Calculated properties

## hexagonal CoCN2 (cobalt cyanamide) in P63/mmc, no. 194
DFT-r2SCAN results
net magnetization: 0.00 μ_B/atom

## monoclinic LiNpICl4 in C2/m, no. 12
r2SCAN+U results
net magnetization: 0.00 μ_B/atom

## tetragonal MnBe3 in P4/mmm, no. 123
DFT-r2SCAN results
net magnetization: 0.00 μ_B/atom

## monoclinic La2W3O12 (lanthanum(III) tungstate) in C2/c, no. 15
DFT-HSE06 results
net magnetization: 0.00 μ_B/atom

## TaFe7 in Fm-3m, on the lattice of TaPd7
DFT-PBEsol results
net magnetization: 2.07 μ_B/atom

## rhombohedral LaHf2Fe9 in R-3m, no. 166
DFT-r2SCAN results
net magnetization: 1.55 μ_B/atom

## MgNi2(SeO3)2Cl2 in C2/m
r2SCAN+U results
net magnetization: 0.00 μ_B/atom

## trigonal WV3S4Se2Te2 in P3m1, no. 156
r2SCAN+D3(BJ) results
net magnetization: 0.26 μ_B/atom